First-principles data

YTc2Ge2 (space group No. 139) / DFT-r2SCAN / cell volume V 181.4 Å³ / number of atoms in the cell 10
CoPt2Al4 (space group R-3m) / AM05 / cell volume (hexagonal axes) 303.7 Å³ / number of formula units Z 3 / volume per atom 14.46 Å³
ZnSe (space group No. 129) / r2SCAN+rVV10 / conventional cell volume (4 atoms) 89.04 Å³ / volume per atom 22.26 Å³
Pt2Al3 (space group No. 164) / DFT-PBEsol / volume of the conventional unit cell 79.37 Å³ / number of atoms in the cell 5 / volume per atom 15.87 Å³
TaHfV2N4 (space group No. 25) / MACE-MPA-0 (machine-learned potential) / conventional cell volume 81.82 Å³ / number of formula units Z 1
Ti3Zr (space group No. 187) / DFT (LDA) / volume of the unit cell 69.87 Å³ / number of formula units Z 1
Cu8Mg16In7TaSe32 (space group P1) / r2SCAN+rVV10 / cell volume (64 atoms) 1604 Å³
MnFe2PdNi2 (space group No. 99) / DFT-PBEsol / cell volume V (6 atoms) 71.51 Å³